First-principles data

- rhombohedral Cs2LaCu3F12 in R-3m, rhombohedral: r2SCAN meta-GGA magnitude of CQ(La) 105 MHz, highest pure quadrupole resonance frequency of lanthanum 22.6 MHz, EFG tensor eigenvalue Vzz for Cu 15.2 ×10²¹ V/m², η of the EFG at Cu 0.05, magnitude of CQ(Cu) 80.6 MHz, highest pure quadrupole resonance frequency of copper 40.3 MHz
- monoclinic Rb2SrP2O7 in C2/c, monoclinic: r2SCAN meta-GGA magnitude of CQ(Sr) 17.2 MHz, highest pure quadrupole resonance frequency of strontium 2.64 MHz, EFG tensor eigenvalue Vzz for P 6.63 ×10²¹ V/m², η of the EFG at P 0.09
- monoclinic Y6Ge2SbS3 in C2/m, monoclinic: r2SCAN meta-GGA magnitude of CQ(Sb) 32.8 MHz, highest pure quadrupole resonance frequency of antimony 9.25 MHz
- Sc2MnPtC in P4/mmm: r2SCAN meta-GGA magnitude of CQ(Mn) 128 MHz, highest pure quadrupole resonance frequency of manganese 38.5 MHz